{"compound": "triclinic Cs8 Ge1 Hf2 O35 Te1 Ti11 Zr2", "space_group": "No. 1", "method": "DFT-r2SCAN", "magnetic moment [μB/formula unit]": 0.00}
{"compound": "cubic N7 O1 Zr8", "space_group": "No. 225", "method": "DFT-r2SCAN", "magnetic moment [μB/formula unit]": 0.00}
{"compound": "monoclinic Pa1 Rb3 Se6 U2", "space_group": "No. 12", "method": "r2SCAN+rVV10", "magnetic moment [μB/formula unit]": 0.00}
{"compound": "orthorhombic FeC2N4H2", "space_group": "No. 58", "method": "DFT-r2SCAN", "magnetic moment [μB/formula unit]": 0.00}
{"compound": "Cs2HgTe", "space_group": "Fm-3m", "method": "r2SCAN+rVV10", "magnetic moment [μB/formula unit]": 0.00}
{"compound": "monoclinic Am1 Au2 O16 S4", "space_group": "No. 12", "method": "DFT-r2SCAN", "magnetic moment [μB/formula unit]": 7.00}
{"compound": "trigonal Fe4 Ni1 P1", "space_group": "No. 156", "method": "DFT-r2SCAN", "magnetic moment [μB/formula unit]": 10.95}
{"compound": "tetragonal Co1 Ta2 W2", "space_group": "No. 139", "method": "r2SCAN+rVV10", "remark": "not the ground state", "magnetic moment [μB/formula unit]": 1.77}
{"compound": "orthorhombic Co1 Mn2 Ni1", "space_group": "No. 47", "method": "DFT-r2SCAN", "remark": "another spin order may be lower", "magnetic moment [μB/formula unit]": 1.35}
{"compound": "orthorhombic S3 Se1 Si2", "space_group": "No. 17", "method": "vdW-DF-cx", "magnetic moment [μB/formula unit]": 0.00}
{"compound": "Na4Nb2S11", "space_group": "C2", "method": "DFT-r2SCAN", "magnetic moment [μB/formula unit]": 0.00}
{"compound": "tetragonal Hf2 O5 Se2 Y2", "space_group": "No. 139", "method": "r2SCAN+rVV10", "magnetic moment [μB/formula unit]": 0.00}